First-principles data

- orthorhombic Pt2RhAl [Cmmm, No. 65]: r2SCAN DOS(E_F) 0.65 per eV per atom
- tetragonal Zr5Al2Sb [I4/mcm, No. 140]: r2SCAN DOS(E_F) 0.97 per eV per atom
- orthorhombic Ti5Ga2Te2 [Cmce, No. 64]: r2SCAN DOS(E_F) 0.43 per eV per atom
- orthorhombic Sr3Cu2Ga2 [Pbcm, No. 57]: r2SCAN DOS(E_F) 0.52 per eV per atom
- tetragonal Y8AuGe5 [I-4, No. 82]: r2SCAN DOS(E_F) 0.50 per eV per atom
- orthorhombic Ba2Ga3Sn [Fmmm, No. 69]: r2SCAN DOS(E_F) 0.29 per eV per atom
- RhIr2Cu [C2/m]: r2SCAN DOS(E_F) 0.72 per eV per atom
- cubic ScCuAuGa [F-43m, No. 216]: r2SCAN DOS(E_F) 0.34 per eV per atom
- monoclinic Eu3Al2P4 [C2/c, No. 15]: r2SCAN DOS(E_F) 0.069 per eV per atom
- monoclinic MgRhGa2 [P21/c, No. 14]: r2SCAN DOS(E_F) 0.23 per eV per atom
- tetragonal Ba4Se3Br [I4/mmm, No. 139]: r²SCAN+rVV10 DOS(E_F) 0.27 per eV per atom
- orthorhombic PdCuZn3 [Pnma, No. 62]: r2SCAN DOS(E_F) 0.26 per eV per atom
- Heusler Fe2TiSb: r2SCAN DOS(E_F) 0.29 per eV per atom
- tetragonal Rh5Pt [P4/mmm, No. 123]: r2SCAN DOS(E_F) 1.36 per eV per atom
- monoclinic Zr4ON [C2/c, No. 15]: r2SCAN DOS(E_F) 0.64 per eV per atom
- orthorhombic Y2ScRh3 [Cmmm, No. 65]: r2SCAN DOS(E_F) 0.38 per eV per atom